Simulation summary

compound; space group; functional; result
monoclinic Cs5H3At2; C2/m; r²SCAN+rVV10; "conduction-band effective mass at 12° from the a axis 0.53 m_0; b-axis electron effective mass 0.62 m_0; conduction-band effective mass at 12° from the normal to the (001) plane 1.5 m_0"
orthorhombic Al4BaO7; Pnma; r2SCAN meta-GGA; "b-axis electron effective mass 0.43 m_0; electron effective mass along a 0.43 m_0; me* along c 0.45 m_0"
BaPdSe2; Cmcm; r²SCAN+rVV10; "me* along c 0.28 m_0; electron effective mass along a 0.59 m_0; b-axis electron effective mass 0.74 m_0"
Li3MnNbO6; C2; r²SCAN+U; "electron effective mass at 12° from the normal to the bc plane 2.4 m_0; b-axis electron effective mass 2.6 m_0; electron m* at 12° relative to the c axis 6.5 m_0"
rhombohedral BiYbBa2O6; R-3; r2SCAN meta-GGA; "conduction-band effective mass parallel to the ab plane 13 m_0; me* along c 7.2 m_0"
monoclinic MoYN3; P21/m; r2SCAN meta-GGA; "b-axis electron effective mass 0.70 m_0; electron effective mass at 20° from the normal to the bc plane 0.93 m_0; electron m* at 20° relative to the c axis 1.9 m_0"
monoclinic VSn2Cl6; P21/c; r²SCAN+U+rVV10; "me* along c 0.30 m_0; effective electron mass along a* 2.3 m_0; b-axis electron effective mass 3.3 m_0"
monoclinic ZnPb2O2Br2; C2/m; r²SCAN+rVV10; "electron effective mass along a 0.28 m_0; b-axis electron effective mass 0.41 m_0; effective electron mass along c* 1.3 m_0"